Crystal; Symmetry; Theory; Result
cadmium hydroxychloride; P6_3mc; r²SCAN+rVV10 and r²SCAN; "conduction-band Fröhlich electron–phonon coupling constant 1.89; polaron binding energy E_pol (electron) 69 meV; conduction-band polaron mass 0.46 m_0; hole polaron coupling constant (Froehlich alpha) 5.99; effective LO phonon energy ħω_LO 35 meV"
HfTiS6; Pm; r²SCAN+rVV10 and r²SCAN; "conduction-band Fröhlich electron–phonon coupling constant 0.652; polaron binding energy E_pol (electron) 24 meV; conduction-band polaron mass 1.1 m_0; effective LO phonon energy ħω_LO 37 meV"
InAgBaTe3; P2_1/m; r²SCAN+rVV10 and r²SCAN; "conduction-band Fröhlich electron–phonon coupling constant 0.635; polaron binding energy E_pol (electron) 10 meV; conduction-band polaron mass 0.19 m_0; hole polaron coupling constant (Froehlich alpha) 1.23; polaron binding energy E_p (holes) 20 meV; m* (hole polaron) 0.62 m_0"
WOBr4; I4; r²SCAN+rVV10 and r²SCAN; "conduction-band Fröhlich electron–phonon coupling constant 1.21; polaron binding energy E_pol (electron) 48 meV; conduction-band polaron mass 1.4 m_0; effective LO phonon energy ħω_LO 37 meV"
MgCdTe2; P-4m2; r²SCAN+rVV10 and r²SCAN; "conduction-band Fröhlich electron–phonon coupling constant 0.470; polaron binding energy E_pol (electron) 12 meV; conduction-band polaron mass 0.17 m_0; hole polaron coupling constant (Froehlich alpha) 0.955; polaron binding energy E_p (holes) 24 meV; effective LO phonon energy ħω_LO 25 meV"
BeB2C2; Pmmn; r²SCAN; "conduction-band Fröhlich electron–phonon coupling constant 0.130; polaron binding energy E_pol (electron) 15 meV; conduction-band polaron mass 0.21 m_0; hole polaron coupling constant (Froehlich alpha) 0.303; polaron binding energy E_p (holes) 34 meV"
CuCdGaS3; Cm; r²SCAN; "conduction-band Fröhlich electron–phonon coupling constant 0.324; polaron binding energy E_pol (electron) 11 meV; conduction-band polaron mass 0.15 m_0; hole polaron coupling constant (Froehlich alpha) 0.785; polaron binding energy E_p (holes) 28 meV; effective LO phonon energy ħω_LO 35 meV"
AlGaCu2O4; P-3m1; r²SCAN; "conduction-band Fröhlich electron–phonon coupling constant 0.815; polaron binding energy E_pol (electron) 64 meV; conduction-band polaron mass 0.67 m_0; hole polaron coupling constant (Froehlich alpha) 2.64; effective LO phonon energy ħω_LO 78 meV"